Simulation summary

| Formula | Space group | System | Theory | Work function [eV] | experiment |
|---|---|---|---|---|---|
| C15 TaV<sub>2</sub> (100) | Fd-3m | Ta-terminated, with 2 V beneath | DFT (r2SCAN) | 4.02 | - |
| tetragonal BaCa<sub>3</sub>Zn<sub>2</sub> (001) | P4mm | Ba-terminated, with Zn beneath | DFT (r2SCAN) | 2.61 | - |
| Ca2RhZn3 | R-3m | (01-12) surface, ending in Ca over RhZn | DFT (r2SCAN) | 2.57 | - |
| hexagonal InScTm (10-10) | P6<sub>3</sub>/mmc | - | DFT (r2SCAN) | 3.30 | - |
| orthorhombic GaRuSc (101) | Imma | Sc-terminated, with Ru<sub>2</sub>Ga beneath | DFT (r2SCAN) | 2.57 | - |
| cubic Mg<sub>2</sub>PtSc (311) | Fm-3m | - | DFT (r2SCAN) | 3.32 | - |
| orthorhombic In<sub>2</sub>MgSr (210) | Pnma | - | r2SCAN+rVV10 | 3.50 | - |
| orthorhombic AlLa<sub>3</sub>O (100) | Cmcm | 7.6 Å thick layer | hybrid DFT (HSE06) | 2.20 | - |
| orthorhombic Au<sub>2</sub>Ba<sub>2</sub>Sn (100) | Immm | 9.5 Å thick layer | hybrid DFT (HSE06) | 2.75 | - |
| orthorhombic IrMnSi (101) | Pnma | MnSi-terminated, with Mn beneath | DFT (r2SCAN) | 4.33 | - |
| Ru3PtAl4 | R-3m | (11-20) surface, 4.2 Å film | hybrid DFT (HSE06) | 4.75 | - |
| ScTi4N5 | Immm | (011) surface, ending in Sc over N | DFT (r2SCAN) | 2.89 | - |
| trigonal Al<sub>3</sub>Pt<sub>2</sub> (10-10) | P-3m1 | PtAl-terminated, with PtAl beneath | DFT (r2SCAN) | 4.50 | - |
| 4H hexagonal silver (10-11) | - | Ag-terminated, with Ag and Ag beneath | DFT (r2SCAN) | 4.29 | Ag (Fm-3m): work function 4.7 eV (mean of literature values) |
| cubic Ni<sub>4</sub>ZnZr (100) | F-43m | terminated by half a layer of Zn, with 2 Ni beneath | DFT (r2SCAN) | 4.70 | - |
| monoclinic C<sub>3</sub>Mo<sub>2</sub>Sc<sub>2</sub> (20-1) | C2/m | - | DFT (r2SCAN) | 3.01 | - |
| CaMg2NiGe3 | C2/m | (001) surface, no spin | DFT (r2SCAN) | 3.20 | - |
| hexagonal Ni<sub>2</sub>TeY<sub>2</sub> (11-20) | P-6m2 | 4.0 Å thick layer | r2SCAN+rVV10 | 3.87 | - |
| tetragonal RuTa<sub>4</sub> (100) | I4/m | - | DFT (r2SCAN) | 3.84 | - |
| orthorhombic O<sub>6</sub>Sc<sub>4</sub>Y (013) | Cmcm | - | DFT (r2SCAN) | 3.24 | - |
| GdCo3ZnB | P6/mmm | (11-22) surface | DFT (r2SCAN) | 3.97 | - |
| cubic AlLi<sub>2</sub>Pt (110) | F-43m | 8.5 Å thick layer | DFT (PBEsol) | 3.95 | - |
| tetragonal AgGdPd<sub>2</sub> (111) | P4/mmm | - | DFT (r2SCAN) | 3.95 | - |
| monoclinic Pd<sub>3</sub>Te<sub>4</sub> (001) | C2/m | terminated by half a layer of Pd, with Te beneath | DFT (r2SCAN) | 4.80 | - |